{"compound": "monoclinic RbMoBr₃Cl₃", "space_group": "Cm", "method": "HSE06", "size of the largest magnetic moment inside any molybdenum atomic sphere [Bohr magnetons]": 0.72}
{"compound": "monoclinic Y₅Ge₂O₁₂", "space_group": "C2/m", "method": "HSE06", "size of the largest magnetic moment inside any oxygen atomic sphere [Bohr magnetons]": 0.18}
{"compound": "trigonal AgMnRhCl₆", "space_group": "P-31c", "method": "HSE06", "size of the largest magnetic moment inside any manganese atomic sphere [Bohr magnetons]": 4.50}
{"compound": "tetragonal Ba₈Y₄CuW₃O₂₄", "space_group": "I4/mmm", "method": "HSE06", "size of the largest magnetic moment inside any copper atomic sphere [Bohr magnetons]": 0.76}
{"compound": "NiPdAlF6", "space_group": "C2/c", "method": "HSE06", "size of the largest magnetic moment inside any nickel atomic sphere [Bohr magnetons]": 1.75, "size of the largest magnetic moment inside any palladium atomic sphere [Bohr magnetons]": 0.83}
{"compound": "rhombohedral GaRuF₆", "space_group": "R-3", "method": "HSE06", "size of the largest magnetic moment inside any ruthenium atomic sphere [Bohr magnetons]": 0.67}
{"compound": "monoclinic NbP₂O₇", "space_group": "P2₁", "method": "HSE06", "size of the largest magnetic moment inside any niobium atomic sphere [Bohr magnetons]": 0.50}
{"compound": "monoclinic BaCo(SeO₃)₂", "space_group": "C2/c", "method": "HSE06", "size of the largest magnetic moment inside any cobalt atomic sphere [Bohr magnetons]": 2.55}
{"compound": "Ba2Cu2VF12", "space_group": "P-1", "method": "HSE06", "size of the largest magnetic moment inside any copper atomic sphere [Bohr magnetons]": 0.81, "size of the largest magnetic moment inside any vanadium atomic sphere [Bohr magnetons]": 0.77}
{"compound": "NaCu2ThCl8", "space_group": "P-1", "method": "HSE06", "size of the largest magnetic moment inside any copper atomic sphere [Bohr magnetons]": 0.36}
{"compound": "trigonal CsTlCrCl₆", "space_group": "P312", "method": "HSE06", "size of the largest magnetic moment inside any chromium atomic sphere [Bohr magnetons]": 2.73, "size of the largest magnetic moment inside any thallium atomic sphere [Bohr magnetons]": 0.29}
{"compound": "trigonal CaRh₂O₆", "space_group": "P-31m", "method": "HSE06", "size of the largest magnetic moment inside any rhodium atomic sphere [Bohr magnetons]": 0.83, "size of the largest magnetic moment inside any oxygen atomic sphere [Bohr magnetons]": 0.35}
{"compound": "monoclinic Ba₄HoPt₃O₁₂", "space_group": "C2/m", "method": "HSE06", "remark": "4f moments left out", "size of the largest magnetic moment inside any platinum atomic sphere [Bohr magnetons]": 0.14, "size of the largest magnetic moment inside any oxygen atomic sphere [Bohr magnetons]": 0.11}
{"compound": "monoclinic Ag₃BrF₃", "space_group": "C2/m", "method": "HSE06", "size of the largest magnetic moment inside any silver atomic sphere [Bohr magnetons]": 0.21, "size of the largest magnetic moment inside any bromine atomic sphere [Bohr magnetons]": 0.21}
{"compound": "PbMnCr2O8", "space_group": "C2/m", "method": "HSE06", "size of the largest magnetic moment inside any manganese atomic sphere [Bohr magnetons]": 4.08}
{"compound": "monoclinic CeCuBr₆", "space_group": "C2/m", "method": "HSE06", "size of the largest magnetic moment inside any copper atomic sphere [Bohr magnetons]": 0.56}
{"compound": "tetragonal Ag₂RhF₆", "space_group": "P4₂/mnm", "method": "HSE06", "size of the largest magnetic moment inside any rhodium atomic sphere [Bohr magnetons]": 0.58}
{"compound": "Ba2VO3F", "space_group": "Pmmn", "method": "HSE06", "size of the largest magnetic moment inside any vanadium atomic sphere [Bohr magnetons]": 1.43}
{"compound": "henmilite Ca2Cu[B(OH)4]2(OH)4", "space_group": "P-1", "method": "HSE06", "size of the largest magnetic moment inside any copper atomic sphere [Bohr magnetons]": 0.73}
{"compound": "monoclinic LiMoP₂O₇", "space_group": "P2₁", "method": "HSE06", "size of the largest magnetic moment inside any molybdenum atomic sphere [Bohr magnetons]": 1.76}
{"compound": "tetragonal BiNiIrO₆", "space_group": "P4₂nm", "method": "HSE06", "size of the largest magnetic moment inside any nickel atomic sphere [Bohr magnetons]": 1.70, "size of the largest magnetic moment inside any iridium atomic sphere [Bohr magnetons]": 0.86, "size of the largest magnetic moment inside any oxygen atomic sphere [Bohr magnetons]": 0.15}
{"compound": "orthorhombic CuPdPtS₄", "space_group": "Imma", "method": "HSE06", "size of the largest magnetic moment inside any palladium atomic sphere [Bohr magnetons]": 0.41, "size of the largest magnetic moment inside any sulfur atomic sphere [Bohr magnetons]": 0.13}
{"compound": "cubic Li₆CoF₈", "space_group": "Fm-3m", "method": "HSE06", "size of the largest magnetic moment inside any cobalt atomic sphere [Bohr magnetons]": 2.61}
{"compound": "monoclinic Sr₆Ni₂RuO₁₂", "space_group": "C2/m", "method": "HSE06", "size of the largest magnetic moment inside any ruthenium atomic sphere [Bohr magnetons]": 1.60, "size of the largest magnetic moment inside any nickel atomic sphere [Bohr magnetons]": 0.88, "size of the largest magnetic moment inside any oxygen atomic sphere [Bohr magnetons]": 0.18}
{"compound": "trigonal NiU₂O₆", "space_group": "P321", "method": "HSE06", "size of the largest magnetic moment inside any nickel atomic sphere [Bohr magnetons]": 1.71, "size of the largest magnetic moment inside any uranium atomic sphere [Bohr magnetons]": 0.92}
{"compound": "tetragonal NaAg₂InF₈", "space_group": "I422", "method": "HSE06", "size of the largest magnetic moment inside any silver atomic sphere [Bohr magnetons]": 0.63}
{"compound": "Tl2CuZnF6", "space_group": "I4/mmm", "method": "HSE06", "size of the largest magnetic moment inside any copper atomic sphere [Bohr magnetons]": 0.82}
{"compound": "cubic BaOsO₃", "method": "HSE06", "size of the largest magnetic moment inside any osmium atomic sphere [Bohr magnetons]": 0.94, "size of the largest magnetic moment inside any oxygen atomic sphere [Bohr magnetons]": 0.25}
{"compound": "monoclinic Na₂CuF₄", "space_group": "P2₁/c", "method": "HSE06", "size of the largest magnetic moment inside any copper atomic sphere [Bohr magnetons]": 0.80}
{"compound": "monoclinic Co₃Cr₃Te₂O₁₆", "space_group": "Cm", "method": "HSE06", "size of the largest magnetic moment inside any chromium atomic sphere [Bohr magnetons]": 2.19, "size of the largest magnetic moment inside any oxygen atomic sphere [Bohr magnetons]": 0.29}
{"compound": "cubic Ce₃Pt₃Bi₄", "space_group": "I-43d", "method": "HSE06", "size of the largest magnetic moment inside any cerium atomic sphere [Bohr magnetons]": 0.99}
{"compound": "monoclinic Ag₃CuCl₈", "space_group": "C2/m", "method": "HSE06", "size of the largest magnetic moment inside any copper atomic sphere [Bohr magnetons]": 0.66, "size of the largest magnetic moment inside any silver atomic sphere [Bohr magnetons]": 0.41, "size of the largest magnetic moment inside any chlorine atomic sphere [Bohr magnetons]": 0.24}